Within DFT-r2SCAN, InRh5Mg2Si2 (P4/mbm) is found to have a permittivity at 633 nm (ε1) of -3.8 and a permittivity at 633 nm (ε2) of 17.

Within DFT-r2SCAN, CdPdLa (P-62m) is found to have a permittivity at 633 nm (ε1) of -7.7 and a permittivity at 633 nm (ε2) of 15.

Within DFT-r2SCAN, Al3CuY (Pnma) is found to have a permittivity at 633 nm (ε1) of 1.9 and a permittivity at 633 nm (ε2) of 32.

Within DFT-r2SCAN, InMg2Sc (Amm2) is found to have a permittivity at 633 nm (ε1) of -6.9 and a permittivity at 633 nm (ε2) of 21.

BiAg3Pd4 (I4/mmm) was studied in DFT-r2SCAN, where its permittivity at 633 nm (ε1) equals -6.3 and its permittivity at 633 nm (ε2) equals 16.

Within DFT-r2SCAN, ZnInAl (Pm) is found to have a permittivity at 633 nm (ε1) of -28 and a permittivity at 633 nm (ε2) of 38.

Cs2InSbI6 (R-3) was studied in r2SCAN+rVV10, where its permittivity at 633 nm (ε1) equals -1.4 and its permittivity at 633 nm (ε2) equals 10.

Within DFT-r2SCAN, SnNi2Sc2 (Immm) is found to have a permittivity at 633 nm (ε1) of 1.9 and a permittivity at 633 nm (ε2) of 21.

AuAg2SiS4 (I-42m) was studied in DFT-r2SCAN, where its permittivity at 633 nm (ε1) equals 3.8 and its permittivity at 633 nm (ε2) equals 2.0.